Within DFT (PBEsol), MnCoAs4 (manganese cobalt arsenide) (P2/m) is found to have a conventional cell volume of 89.98 Å³, a number of formula units Z of 1 and a volume per atom of 15.00 Å³.